DFT results

Compound	Space group	Theory	Result
cobalt dioxide	Pa-3, No. 205	r2SCAN	volume of the conventional unit cell (12 atoms) 94.20 Å³
PdTe2	P-3m1	rev-vdW-DF2	unit cell volume 74.16 Å³; number of atoms in the cell 3; volume per atom 24.72 Å³
LiRa2PO2N2	Cmc2_1, No. 36	r2SCAN+rVV10	volume of the conventional unit cell 498.9 Å³; number of atoms in the cell 32
tantalum digermanide	P6_222, No. 180	LDA	cell volume (9 atoms) 139.8 Å³
TlInS	Cmcm	r2SCAN	unit-cell volume (12 atoms) 341.9 Å³; volume per atom 28.49 Å³
Cd2MnO4	Fmmm, No. 69	PBEsol	volume of the unit cell (28 atoms) 314.3 Å³
YMgIr	Pnma, No. 62	r2SCAN	unit cell volume (Z = 4) 244.9 Å³
Rb2ZrTe3	P2_1/c, No. 14	r2SCAN+rVV10	volume of the unit cell 911.0 Å³; number of atoms in the cell 24